First-principles data

Task: estimate the r²SCAN result for tetragonal Mg3Au2Bi in P4/mmm.
Answer: E_hull 62 meV atom⁻¹, atomisation energy per atom 2.81 eV atom⁻¹, DOS at EF 0.30 per eV per atom, bare linear specific-heat coefficient γb 4.26 mJ/(mol K²), mass density 9.09 g/cm^3 and formation energy with SOC -0.433 eV atom⁻¹

Task: estimate the r²SCAN result for V5Mo7 in C2/m.
Answer: E_hull 17 meV atom⁻¹, atomisation energy per atom 5.35 eV atom⁻¹, DOS at EF 0.57 per eV per atom, bare linear specific-heat coefficient γb 16.1 mJ/(mol K²) and mass density 8.80 g/cm^3